First-principles data

| Formula | Symmetry | Method | Lowest Γ-point phonon frequency excluding acoustic modes (imaginary reported as negative) [cm^-1] |
|---|---|---|---|
| beta-MoGe2 | I4/mmm | PBEsol | 194.2 |
| half-Heusler HfPdSn | F-43m | PET-MAD-S 1.6 (machine-learned potential) | 150.4 |